DFT results

[r²SCAN] CsK5Ru2O9 (space group Pnma): E_hull = 0.0 meV atom⁻¹, E_coh per atom = 4.05 eV atom⁻¹, calculated density = 3.53 g/cm^3
[r²SCAN+rVV10] Ca2TeSe (space group P4/mmm): E_hull = 49 meV atom⁻¹, E_coh per atom = 4.49 eV atom⁻¹, calculated density = 4.10 g/cm^3, formation enthalpy with spin-orbit coupling = -2.077 eV atom⁻¹
[r²SCAN+rVV10] C12H8CoCuN8O4 (space group C2/c): E_hull = 301 meV atom⁻¹, E_coh per atom = 5.12 eV atom⁻¹, calculated density = 1.77 g/cm^3
[r²SCAN+U+rVV10] NaAgCoBr4 (space group I-4): E_hull = 81 meV atom⁻¹, calculated density = 4.09 g/cm^3
[r²SCAN] Yb2YTaO7 (space group Cmcm): E_hull = 0.0 meV atom⁻¹, E_coh per atom = 6.80 eV atom⁻¹, calculated density = 8.58 g/cm^3, formation enthalpy with spin-orbit coupling = -3.544 eV atom⁻¹
[r²SCAN] YBi2PuO8 (space group C2/m): E_hull = 93 meV atom⁻¹, E_coh per atom = 5.10 eV atom⁻¹, calculated density = 7.49 g/cm^3, formation enthalpy with spin-orbit coupling = -2.187 eV atom⁻¹
[r²SCAN+U] FeCl2F (space group Pnna): E_hull = 74 meV atom⁻¹, calculated density = 3.10 g/cm^3
[r²SCAN+U] Ce2SiO4Te (space group Pbcm): E_hull = 0.0 meV atom⁻¹, calculated density = 6.29 g/cm^3; vs experiment: Ce2SiO4Te (orthorhombic): density = 6.356 g/cm³ (single crystal, 153 K, calculated from X-ray cell)
[r²SCAN+rVV10] antimony pentafluoride (space group I4/m): E_hull = 0.0 meV atom⁻¹, E_coh per atom = 3.64 eV atom⁻¹, calculated density = 4.55 g/cm^3, formation enthalpy with spin-orbit coupling = -2.430 eV atom⁻¹
[r²SCAN+rVV10] Li2Hf(OH)6 (space group R-3): E_hull = 47 meV atom⁻¹, E_coh per atom = 4.57 eV atom⁻¹, calculated density = 4.11 g/cm^3, formation enthalpy with spin-orbit coupling = -1.836 eV atom⁻¹
[r²SCAN] lanthanum diphosphide (space group P21/c): E_hull = 11 meV atom⁻¹, E_coh per atom = 4.83 eV atom⁻¹, calculated density = 4.83 g/cm^3; vs experiment: LaP2 (high-temperature LaAs2 type, Cc): density = 4.86 g/cm³ (single crystal)
[r²SCAN] CsInF4·2H2O (space group C2/c): E_hull = 0.0 meV atom⁻¹, E_coh per atom = 3.81 eV atom⁻¹, calculated density = 3.71 g/cm^3
[r²SCAN] Li2AgTiF8 (space group Cmmm): E_hull = 47 meV atom⁻¹, E_coh per atom = 4.39 eV atom⁻¹, calculated density = 3.79 g/cm^3
[r²SCAN+rVV10] C21H14INO2S (space group P-1): E_hull = 280 meV atom⁻¹, E_coh per atom = 5.24 eV atom⁻¹, calculated density = 1.75 g/cm^3, formation enthalpy with spin-orbit coupling = -0.003 eV atom⁻¹
[r²SCAN] CePu2N4 (space group Fd-3m): E_hull = 46 meV atom⁻¹, E_coh per atom = 5.66 eV atom⁻¹, calculated density = 9.80 g/cm^3, formation enthalpy with spin-orbit coupling = -1.488 eV atom⁻¹
[r²SCAN] Rb2PbP4O12 (space group I-4): E_hull = 0.0 meV atom⁻¹, E_coh per atom = 5.07 eV atom⁻¹, calculated density = 3.84 g/cm^3, formation enthalpy with spin-orbit coupling = -2.314 eV atom⁻¹
[r²SCAN+rVV10] TbYH2I4 (space group P-6m2) (remark: 4f levels left out): E_hull = 0.0 meV atom⁻¹, calculated density = 5.92 g/cm^3, formation enthalpy with spin-orbit coupling = -1.388 eV atom⁻¹
[r²SCAN+rVV10] Cs2CaMgAs2 (space group Ibam): E_hull = 11 meV atom⁻¹, E_coh per atom = 2.91 eV atom⁻¹, calculated density = 4.01 g/cm^3
[r²SCAN+U] CaNiPtO4 (space group Imma): E_hull = 66 meV atom⁻¹, calculated density = 6.82 g/cm^3, formation enthalpy with spin-orbit coupling = -1.644 eV atom⁻¹
[r²SCAN+rVV10] dioxygen monofluoride (space group Cm): E_hull = 4 meV atom⁻¹, E_coh per atom = 2.29 eV atom⁻¹, calculated density = 2.16 g/cm^3
[r²SCAN] zinc hexafluorogermanate (space group P-31c): E_hull = 10 meV atom⁻¹, E_coh per atom = 3.97 eV atom⁻¹, calculated density = 4.56 g/cm^3
[r²SCAN+U] Pb3Fe2F12 (space group P-1): E_hull = 0.0 meV atom⁻¹, calculated density = 6.66 g/cm^3, formation enthalpy with spin-orbit coupling = -2.557 eV atom⁻¹
[r²SCAN+U] CaTiVO5 (space group C2/c): E_hull = 62 meV atom⁻¹, calculated density = 3.69 g/cm^3
[r²SCAN+rVV10] RbLaI4 (space group C2/c): E_hull = 113 meV atom⁻¹, E_coh per atom = 3.48 eV atom⁻¹, calculated density = 3.44 g/cm^3, formation enthalpy with spin-orbit coupling = -1.651 eV atom⁻¹